Crystal	Space group	Theory	Remark	Excess enthalpy over a mechanical mixture of Fm-3m PbSe and Fm-3m SnSe [meV per atom]
SnPbSe2	P4/mmm, tetragonal	DFT (PBE)	doubtful: the cell and its end members may not have kept one structure	6.665